Simulation summary

PBE0 run on zinc-blende cadmium telluride finished: formation energy = -0.61 eV per atom [experiment: formation enthalpy -103 kJ/mol (298 K)]
r²SCAN+rVV10 run on Sr3Ca4Bi4 (space group Immm) finished: bulk modulus = 33 GPa
r²SCAN run on Ti3Co5P4 (space group Pm, no. 6) finished: states at the Fermi level = 0.36 per eV per atom
r²SCAN with spin–orbit coupling run on Ba3SrMg4F16 (space group Cm, no. 8), conduction electrons finished: Seebeck coefficient at 900 K (doping 1e+18 per cm³) = -560 μV/K, Seebeck coefficient at 900 K (doping 1e+19 per cm³) = -363 μV/K, Seebeck coefficient at 900 K (doping 1e+20 per cm³) = -177 μV/K
r²SCAN+rVV10 run on Pt(001) on Ti-ended Ti3AlC2(0001) (312 MAX structure) (remark: this method failed its lab check) finished: work of separation = 6.77 J/m², work of adhesion (at most twice the metal's surface energy) = 5.00 J/m², contact angle = 0 degrees
HSE06 with spin–orbit coupling run on Ba3Mg2Sb4 (space group C2/m, no. 12) finished: undoped Seebeck coefficient (best conducting, 300 K) = -79 μV/K, undoped Seebeck coefficient (best conducting, 600 K) = -81 μV/K, undoped Seebeck coefficient (best conducting, 900 K) = -86 μV/K, undoped Seebeck coefficient (second, 300 K) = 65 μV/K, undoped Seebeck coefficient (second, 600 K) = 70 μV/K, undoped Seebeck coefficient (second, 900 K) = 65 μV/K
r²SCAN+rVV10 run on hexagonal YCo5(10-10)/orthorhombic Ca2Si(001) stack finished: shortest distance across = 2.44 Å, interface dipole = 1.97 eV
r²SCAN run on PaMnAsO (space group P4/nmm, no. 129) finished: nearest neighbours (Pa–O) = 2.36 Å, nearest neighbours (Mn–As) = 2.54 Å
r²SCAN+U+rVV10 run on RbTlMoBr6 (space group P-31c, no. 163) finished: theoretical band gap = 0.55 eV
r²SCAN run on Li2SrSnS4 (space group I-42m, no. 121) (remark: without LO-TO splitting) finished: highest zone-center phonon frequency = 365 cm⁻¹
r²SCAN run on iron(II) molybdate (space group P-1, no. 2) finished: volume = 13.3 Å³ per atom
r²SCAN run on Na3Cd2RhO6 (space group C2/m, no. 12) finished: net magnetic moment = 0.00 μB per atom
r²SCAN run on La2FeRuSi4 (space group Amm2, no. 38) finished: theoretical band gap = 0.00 eV
r²SCAN run on MgZnS2 (space group Pmn21) finished: rms displacement at 298 K (Mg, a) = 0.108 Å, rms displacement at 298 K (Mg, b) = 0.106 Å, rms displacement at 298 K (Mg, c) = 0.115 Å, rms displacement at 298 K (Zn, a) = 0.107 Å, rms displacement at 298 K (Zn, b) = 0.108 Å, rms displacement at 298 K (Zn, c) = 0.107 Å
HSE run on ZrSnO4 (space group I-4m2, no. 119), (1 0 0)-oriented surface, 4.0 Å film finished: surface energy = 0.91 J/m²
r²SCAN run on CaNb2O6 (space group Pbam) finished: bulk modulus = 124 GPa
r²SCAN+U run on Ba2Mo3O10 (space group C2/m, no. 12) finished: density = 5.88 g/cm³, energy above competing phases = 90 meV/atom
r²SCAN+rVV10 run on F-43m InP(100) on P63/mmc LaSeF(10-10) finished: shortest distance across = 2.15 Å
r²SCAN+rVV10 run on rhodium(III) bromide (space group C2/m, no. 12), at 600 K finished: median speed (heat carriers along the worst direction) = 1.1 km/s, median lifetime (heat carriers along the worst direction) = 16 ps
r²SCAN run on CaBe4CN2 (space group P4/mmm) finished: bulk modulus = 167 GPa
r²SCAN+rVV10 run on Rb3U2TiTe6 (space group C2/m) finished: magnetisation = 0.19 T, spin polarisation at Fermi level = 100 %
HSE run on BSi2As (space group I-42d, no. 122), -0.75% biaxial strain in the (001) plane finished: volume = 15.9 Å³ per atom
r²SCAN shifted to the HSE06 gap run on CdMnPoO6 (space group P-31c) finished: refractive index at long wavelengths = 2.36, electronic permittivity = 5.55, refractive index at 589 nm = 2.52, birefringence at long wavelengths = 0.256, birefringence at 589 nm = 0.321, onset of direct absorption at 1 per μm = 2.91 eV
r²SCAN run on Ca5MgZn2 (space group I4/mcm, no. 140), (0 0 1)-oriented surface, terminated by half a plane of Mg over 2 Ca finished: tensile surface stress averaged over directions = 0.2 N/m